First-principles data

Calculations on Pb2SSeTe2 in C2 with PBEsol yield a conventional cell volume of 384.6 Å³, a number of formula units Z of 2 and a volume per atom of 32.05 Å³. Calculations on NaCd2 in Fd-3m with r2SCAN yield a volume of the unit cell (Z = 8) of 582.8 Å³.